{"formula": "Ho3WB7", "sg": "Cmcm", "xc": "DFT-r2SCAN", "interband ε2 (3 eV)": 11, "interband ε2 (5 eV)": 8.8}
{"formula": "Mg4Sb2O9", "sg": "P-3c1", "case": "O_i defect", "xc": "r2SCAN with HSE06 band edges", "zero phonon line (hole capture at charge -2) [eV]": 3.38, "relaxation energy (hole capture at charge -2) [eV]": 1.39, "mean phonon energy (hole capture at charge -2) [meV]": 43, "lower bound on the Huang Rhys factor (hole capture at charge -2)": 32.4, "classical barrier to nonradiative capture (hole capture at charge -2) [eV]": 0.71, "emission peak if radiative (hole capture at charge -2) [eV]": 1.99}
{"formula": "C14H13NO5", "sg": "P-1", "xc": "r2SCAN+rVV10", "energy above hull [meV/atom]": 245, "cohesive energy [eV/atom]": 5.05, "density [g/cm³]": 1.52}
{"formula": "La3Pd2Cu4", "sg": "C2/m", "xc": "DFT-r2SCAN", "mean Bader charge (La) [e]": 1.50, "mean Bader charge (Pd) [e]": -1.12, "mean Bader charge (Cu) [e]": -0.57}
{"formula": "La3Ir2Pd2Si4", "sg": "Immm", "xc": "DFT-r2SCAN", "interband ε2 (3 eV)": 11, "interband ε2 (5 eV)": 8.3}
{"formula": "amorphous Nb58Si19Ti16Ge7 oxide", "xc": "r2SCAN with HSE06's shift", "remark": "a learned potential made the glass", "theoretical Tauc gap [eV]": 4.309, "refractive index at 633 nm": 2.005}
{"formula": "Fm-3m LiF(100) on Fd-3m MgAl2O4(110), fit 2", "xc": "r2SCAN+rVV10 with HSE06 band edges", "valence offset (film less substrate) [eV]": -2.47, "conduction offset (film less substrate) [eV]": 2.11}
{"formula": "Zr9O10", "sg": "Pnma", "xc": "DFT-r2SCAN", "net moment [μB per atom]": 0.00}
{"formula": "Y3Co3Si7", "sg": "Amm2", "xc": "DFT-r2SCAN", "superconducting gap [meV]": 0.84, "gap spread [%]": 71, "London penetration depth [nm]": 77, "coherence length [nm]": 56, "Sommerfeld coefficient with phonon enhancement [mJ/(K² mol of formula units)]": 24, "states of both spins at Fermi level [per eV per atom]": 0.44}
{"formula": "Rb2LaNpS4", "sg": "P2/m", "xc": "r2SCAN+rVV10", "electrons per atom (filled shells, Rb 4p)": 6.0, "band centre from the valence band top (filled shells, Rb 4p) [eV]": -11.71, "electrons per atom (filled shells, La 5d)": 1.7, "electrons per atom (filled shells, La 4f)": 0.2, "band centre from the valence band top (filled shells, La 4f) [eV]": -2.46, "electrons per atom (filled shells, Np 6d)": 1.8}
{"formula": "SnB2O3F2", "sg": "P31m", "case": "Be_B defect", "xc": "r2SCAN+rVV10 with HSE06 band edges", "remark": "further charges may be stable", "emission width at 300 K (electron capture at charge 0) [eV]": 0.76}
{"formula": "Ti5Ta2FeCo2", "sg": "P4/mbm", "xc": "DFT-r2SCAN", "magnetisation [T]": 0.026, "spin polarisation at Fermi level [%]": 6}
{"formula": "Pt2Pd2Cd", "sg": "Immm", "xc": "HSE12", "volume [Å³ per atom]": 15.7}
{"formula": "Na2GeS3", "sg": "P21/c", "xc": "DFT-HSE06", "lattice thermal conductivity in its best direction at 300 K by the Boltzmann equation in HSE06 [W/(m K)]": 1.02}
{"formula": "YAl7N8", "sg": "Cm", "case": "V_N defect, 2a site at x = 0.7, y = 0, z = 0.01, growth conditions giving the lowest defect formation energy", "xc": "r2SCAN with HSE06 band edges", "remark": "further charges may be stable", "formation energy with Fermi level at valence band top (charge -3) [eV]": 16.89}
{"formula": "Fe6Co3Pt4Ni3", "sg": "Cmmm", "case": "Ag_Co defect (next to 8 Fe and 4 Pt), 1-in-6 replacement", "xc": "r2SCAN+rVV10", "density of states within about 0.4 eV of the Fermi level [states/eV per atom]": 0.559, "spin polarisation near the Fermi level [%]": -56.89, "net spin moment of the cell [μB]": 54.02, "largest spin moment on one atom [μB]": 3.251}
{"formula": "Am(NO3)(SO4)·3H2O", "sg": "P21/m", "xc": "r2SCAN+rVV10", "electron density of states mass [m_e]": 24, "effective density of conduction states at 300 K [per cm³]": 2.9e+21, "distance to the next conduction band of its spin [eV]": 0.00, "distance to the conduction bottom of the other spin [eV]": 1.27, "hole density of states mass [m_e]": 18, "effective density of valence states at 300 K [per cm³]": 1.9e+21}
{"formula": "aluminum nitride", "case": "Ge–vacancy pair moving on the Al sublattice, doubly negative", "xc": "RPA+ on r2SCAN's orbitals", "remark": "this method missed its lab check", "migration barrier (within the (0 0 1) plane) [eV]": 2.40}
{"formula": "LaRu3Rh3As4", "sg": "P-6m2", "xc": "DFT (LDA)", "volume [Å³ per atom]": 15.2}
{"formula": "NaSb3F10", "sg": "P63", "xc": "DFT-r2SCAN", "strongest infrared line [cm-1]": 442, "strongest infrared line's intensity [km/mol]": 1169, "total infrared intensity [km/mol]": 4250, "highest polar longitudinal frequency [cm-1]": 600}
{"formula": "lanthanum oxyorthosilicate", "sg": "P21/c", "xc": "r2SCAN with the gap of HSE06, with independent particles", "film's extinction coefficient k at 193 nm": 0.05, "film's refractive index n at 193 nm": 2.41}
{"formula": "SnSb2", "sg": "P-3m1", "xc": "r2SCAN+rVV10", "energy of formation [eV per atom]": 0.04}
{"formula": "Pd3NiZn2(010)", "sg": "Cmmm", "case": "6.3-Å-thick slab", "xc": "DFT-PBEsol", "net moment [μB per atom]": 0.09}
{"formula": "TiPt3Zn2", "sg": "P-3m1", "xc": "DFT-r2SCAN", "absorption of a small sphere in water (400 to 700 nm) [μm²/μm³]": 16, "absorption of a small sphere in water (700 to 1350 nm) [μm²/μm³]": 5.7}